Simulation summary

## MnSn2Te4 [C2/m]
r2SCAN+rVV10 results
G: 14.1 GPa
Young's modulus E: 37.8 GPa
Poisson's ratio ν: 0.34
volumetric mass density: 6.34 g/cm3
B: 38.6 GPa
universal anisotropy factor AU: 1.2

## Ca2AgRuO6 [R3]
r2SCAN results
elastic tensor component C15: 4.6 GPa

## monoclinic BaGa2Ge2O8 [P21/c], antisite Ga on the Ge sublattice (Ga_Ge), site 4e at 0.06 0.08 0.74, in the growth that favours it most
r2SCAN with HSE06 band edges results
remark: further charges may be stable
formation energy (charge 0, Fermi level at VBM): 1.72 eV
formation energy (charge -1, Fermi level at VBM): 3.84 eV

## hexagonal As4BrPr3Sr2 [P63/mmc]
r2SCAN+rVV10 results
cell volume per atom: 29.7 A^3/atom

## triclinic C22H16AgN2O8S8 [P-1]
r2SCAN+rVV10 results
plasma frequency: 0.89 eV
RMS Fermi velocity: 2.45 ×10⁵ m/s
ρλ: 157 ×10⁻¹⁶ Ω m²
lowest free-carrier plasma energy: 0.11 eV
highest plasma frequency ωp in any direction: 1.32 eV
resistivity–mean free path product along the best axis: 77.6 ×10⁻¹⁶ Ω m²

## hafnon (hafnium silicate), Si-B pair (Si_Hf–B_Si)
r2SCAN results
remark: the host may rearrange around B_Si–Si_Hf(+2)
pair binding energy ((B_Si-Si_Hf) (q = +2) from B_Si (q = +1) + Si_Hf (q = +1), positive means attraction): 0.93 eV

## interface between a-BeO and 4H-SiC
r2SCAN results
remark: a learned potential made the glass
insulator mass density ρ: 2.38 g/cm3
electronic contribution to the insulator's dielectric constant: 2.65

## tetragonal MgO9V4 [P4/n], at 300 K
r2SCAN+U results
phonon thermal conductivity: 1.8 W/mK
lattice thermal conductivity κl in the absence of isotopic disorder: 1.8 W/mK
polycrystalline lattice thermal conductivity (100 nm grain size): 1.8 W/mK
thermal diffusivity due to phonons: 0.69 mm²/s
constant-volume heat capacity: 2.63 MJ/(m³ K)
heat-capacity-weighted anharmonic linewidth (% of frequency): 6.4